{"compound": "Ge1 Ir1", "space_group": "P213", "method": "PET-MAD-S 1.6 (machine-learned potential)", "unit cell volume [Å³]": 117.5, "number of formula units Z": 4}
{"compound": "K1 Li1 O5 Si2", "space_group": "P21", "method": "r2SCAN meta-GGA", "volume of the conventional unit cell [Å³]": 235.3, "number of formula units Z": 2}
{"compound": "Ca5Zn4Ga", "space_group": "P4/mmm", "method": "r2SCAN meta-GGA", "cell volume V [Å³]": 244.0, "number of atoms in the cell": 10}
{"compound": "NaLi2AgI4", "space_group": "I-42m", "method": "PET-MAD-S 1.6+D3(BJ) (machine-learned potential)", "unit cell volume [Å³]": 556.2, "number of atoms in the cell": 16}
{"compound": "Pu1 Sb1 Te4 Tl2", "space_group": "P2/m", "method": "r2SCAN+rVV10", "unit cell volume [Å³]": 277.0, "number of formula units Z": 1}
{"compound": "Al4 Ga1 N5", "space_group": "I-4", "method": "r2SCAN meta-GGA", "volume of the conventional unit cell [Å³]": 212.1, "number of formula units Z": 2}
{"compound": "C4 Ti4 Zr1", "space_group": "I4/m", "method": "DFT (PBEsol)", "conventional cell volume (Z = 2) [Å³]": 209.6, "volume per atom [Å³]": 11.64}
{"compound": "Al2 Ca1 O4", "space_group": "P21/m", "method": "PBE0", "cell volume (Z = 2) [Å³]": 144.4, "volume per atom [Å³]": 10.31}
{"compound": "In1 Rb1 Se2", "space_group": "R-3m", "method": "r2SCAN+rVV10", "volume of the unit cell (hexagonal axes, 12 atoms) [Å³]": 340.2}
{"compound": "K2SnF8", "space_group": "C2/m", "method": "r2SCAN meta-GGA", "unit cell volume [Å³]": 380.4, "number of formula units Z": 2, "volume per atom [Å³]": 17.29}
{"compound": "Al2 Ge1 Sn1 Sr3", "space_group": "Imm2", "method": "r2SCAN meta-GGA", "unit cell volume (Z = 2) [Å³]": 421.9, "volume per atom [Å³]": 30.14}
{"compound": "Pt7Al3O6", "space_group": "P-3m1", "method": "r2SCAN meta-GGA", "unit cell volume (16 atoms) [Å³]": 186.7}
{"compound": "ordered Hg0.25Zn0.75Te", "space_group": "Amm2", "method": "DFT-LDA", "unit cell volume [Å³]": 452.1, "number of atoms in the cell": 16}
{"compound": "Ni2 Sc3 Zr1", "space_group": "P4/mmm", "method": "MACE-MPA-0 (machine-learned potential)", "cell volume (Z = 1) [Å³]": 109.3}
{"compound": "Ga3SbAs2", "space_group": "Cc", "method": "r2SCAN+rVV10", "unit cell volume (Z = 4) [Å³]": 584.4}
{"compound": "Ca1 F6 Ti1", "space_group": "Fm-3m", "method": "DFT-LDA", "cell volume V (Z = 4) [Å³]": 533.1}
{"compound": "Co1 Cu1 Y1", "space_group": "Imma", "method": "DFT (PBE)", "conventional cell volume [Å³]": 193.4, "number of formula units Z": 4}
{"compound": "Cu1 F2 O2", "space_group": "C2/m", "method": "r2SCAN+rVV10", "volume of the conventional unit cell (Z = 2) [Å³]": 130.4}
{"compound": "Au7 Rb4 Sn2", "space_group": "R-3m", "method": "DFT (PBE)", "volume of the unit cell (hexagonal axes) [Å³]": 1237, "number of formula units Z": 3}
{"compound": "Al1 Ir2 Y1 Zr1", "space_group": "I-4m2", "method": "PET-OMat-S (machine-learned potential)", "cell volume [Å³]": 200.8, "number of formula units Z": 2}
{"compound": "Al1 As1 In1 P1", "space_group": "Pmm2", "method": "DFT (PBEsol)", "volume of the unit cell (4 atoms) [Å³]": 96.09}
{"compound": "Hf1 Mg2 N4 Zr1", "space_group": "P2/m", "method": "PET-OMat-S (machine-learned potential)", "conventional cell volume (8 atoms) [Å³]": 91.87}
{"compound": "Al1 B2 In1 N4", "space_group": "P-4m2", "method": "DFT (PBEsol)", "conventional cell volume [Å³]": 71.72, "number of atoms in the cell": 8}
{"compound": "Cs1 K1 O3 Sn2", "space_group": "R-3m", "method": "HSE06+D3", "unit cell volume (hexagonal axes, 21 atoms) [Å³]": 479.9}